We ran PBEsol+DMFT on MoAl2 (P2/m) and found that its electronic specific-heat coefficient γ is 5.499 mJ/(mol K²).

We ran PBEsol+DMFT on TiHfCAs (P-6m2) and found that its electronic specific-heat coefficient γ is 6.848 mJ/(mol K²).

We ran PBEsol+DMFT on the (001) surface of Ti3Rh (Cmcm) (13.1 Å film) and found that its electronic specific-heat coefficient γ is 14.328 mJ/(mol K²).

We ran PBEsol+DMFT on HfW4VN6 (P3m1) (using the HfTi4VN6 cell parameters) and found that its electronic specific-heat coefficient γ is 17.95 mJ/(mol K²).